First-principles data

compound  space group  case  theory  result
Ca2CrF8  P-1, no. 2  -  r2SCAN+U  bulk/shear modulus ratio 2.68; speed of longitudinal sound waves 5.79 km s⁻¹; shear-wave speed cs 2.89 km s⁻¹; mean sound velocity vm 3.24 km s⁻¹; Debye temperature TD 411 K; minimum lattice thermal conductivity 1.2 W/(m K)
La4IrPtAu2  P2/m  (111) surface, ending in La4IrPtAu2 over La4IrPtAu2  r2SCAN meta-GGA  workfunction 3.13 eV
BaTl8  I4/mmm  -  r2SCAN+rVV10  K0 34 GPa
Sr3Fe4O9  Pm  -  GGA-PBEsol  ρ 4.73 g/cm^3; energy relative to competing phases 148 meV/atom